Compound, Symmetry, System, Theory, Remark, Result
Ca₂O₄Ti, #62, "Sm_Ca center, Wyckoff position 4c at (0.22, 0.25, 0.49), growth conditions giving the defect its lowest formation energy", r²SCAN with HSE06 band edges, further charges may be stable, formation energy E_f of the defect with charge +1 for a Fermi level at the top of the valence band -3.88 eV; formation energy E_f of the defect with charge 0 for a Fermi level at the top of the valence band 0.57 eV
NiAs-type FeN, #194, -, DFT (r2SCAN), -, C11 239 GPa; C12 3.9 GPa; C13 -49.2 GPa; C33 493 GPa; C44 65.6 GPa